First-principles data

α-rhombohedral elemental boron by HSE12s → volume of the unit cell (hexagonal axes) 256.4 Å³, number of atoms in the cell 36
HfZrSn3S5Se5 in #156 by PET-OMat-S+D3(BJ) (machine-learned potential) → conventional cell volume 357.2 Å³, number of atoms in the cell 15